First-principles data

1. tetragonal Ag1 Mg6 Zn1 (space group I4/mmm): BLYP unit-cell volume (16 atoms) 342.8 Å³
2. cubic Au1 N1 Ti3 (space group Pm3̄m): r2SCAN+D3(BJ)-ATM unit cell volume (Z = 1) 69.19 Å³, volume per atom 13.84 Å³
3. tetragonal Bi2 Rb2 S1 Sc2 (space group I4/mmm): r2SCAN+rVV10 unit cell volume (Z = 2) 456.4 Å³
4. r-BS: r2SCAN+rVV10 volume of the conventional unit cell (hexagonal axes) 164.4 Å³, number of formula units Z 6
5. orthorhombic RuB₂: r²SCAN cell volume V 53.76 Å³, number of formula units Z 2
6. triclinic Hf1 N4 O2 Si2 Zr1 (space group P1): SevenNet-l3i5+D3(BJ) (machine-learned potential) unit-cell volume 141.2 Å³, number of atoms in the cell 10, volume per atom 14.12 Å³
7. thenardite-type Cd₂SiO₄: PBEsol, at 300 K with vibrations, on the crystal relaxed again in that cell volume (Z = 8) 706.2 Å³
8. FeNiAs (space group Pm): r²SCAN cell volume (Z = 3) 115.7 Å³
9. cubic As1 Pt1 Sb1 (space group P2₁3): r²SCAN cell volume V 245.4 Å³, number of formula units Z 4, volume per atom 20.45 Å³
10. rodolicoite (FePO₄): r²SCAN (remark: not the ground state) unit cell volume (Z = 3) 248.1 Å³
11. tetragonal Cd1 Hg4 Se5 (space group I4̄m2): PET-OMAD-S+D3(BJ) (machine-learned potential) cell volume V 555.1 Å³, number of formula units Z 2
12. K2V3O8 (space group P-1): r2SCAN+U cell volume 205.7 Å³, number of atoms in the cell 13
13. HfNb3O8 (space group C2/m): GGA-PBEsol unit-cell volume (Z = 2) 284.7 Å³
14. YMoN2 (space group R-3m): PET-OMAD-S (machine-learned potential) cell volume V (hexagonal axes, 12 atoms) 138.2 Å³
15. rhombohedral Al6 O12 Te1 (space group R3̄): r²SCAN unit cell volume (hexagonal axes) 517.1 Å³, number of atoms in the cell 57
16. MgSnGeO5 (space group C2/c): SevenNet-l3i5 (machine-learned potential) unit cell volume (32 atoms) 395.1 Å³, volume per atom 12.35 Å³
17. tetragonal Cd1 Cs2 O4 Ti1 (space group I4̄): BEEF-vdW unit cell volume 348.1 Å³, number of formula units Z 2, volume per atom 21.76 Å³
18. rhombohedral Bi1 Ga1 Te2 (space group R3̄m): r²SCAN unit-cell volume (hexagonal axes) 372.5 Å³, number of atoms in the cell 12
19. tetragonal ordered Sc₀.₅In₀.₅N (space group P4/mmm): PW91 unit-cell volume (4 atoms) 49.31 Å³
20. tetragonal Hf2 Ru1 V1 (space group P4/mmm): r²SCAN (remark: not the ground state) unit cell volume 70.71 Å³, number of atoms in the cell 4, volume per atom 17.68 Å³
21. CuIn2AsS2 (space group Cm): r2SCAN+rVV10 cell volume V (12 atoms) 279.7 Å³
22. rhombohedral Al6 Ni1 (space group R3̄): WC unit cell volume (hexagonal axes, 21 atoms) 312.9 Å³
23. Ba2Sb2O5 (space group P21/c): LDA volume of the unit cell (18 atoms) 300.7 Å³, volume per atom 16.71 Å³
24. monoclinic Ca3 Pb1 Sn2 Te6 (space group C2/m): LDA unit cell volume (24 atoms) 739.4 Å³
25. tetragonal Ag1 Cd3 Co1 Pd3 (space group P4mm): GGA-PBE volume of the unit cell (Z = 1) 137.0 Å³, volume per atom 17.13 Å³
26. rutile VO₂ (space group P4₂/mnm): GGA-PBE unit cell volume 59.85 Å³, number of formula units Z 2
27. TiTc2Ge (space group Fm-3m): r²SCAN unit cell volume (Z = 4) 228.3 Å³, volume per atom 14.27 Å³
28. trigonal Ge15 Pb1 (space group P3m1): PET-OMat-S (machine-learned potential) unit-cell volume 401.3 Å³, number of atoms in the cell 16
29. cubic Mg31 O32 Zn1 (space group Pm3̄m): r2SCAN0 unit cell volume 583.0 Å³, number of formula units Z 1, volume per atom 9.110 Å³
30. cinnabar-type HgSe (space group P3₂21): r2SCAN+D3(BJ) volume of the unit cell (6 atoms) 158.3 Å³
31. MnUTe3 (space group Cmcm): r2SCAN+rVV10 unit cell volume (20 atoms) 563.2 Å³
32. orthorhombic ordered K₀.₂Na₀.₈I (space group Immm): PET-OMat-S (machine-learned potential) cell volume V 744.1 Å³, number of atoms in the cell 20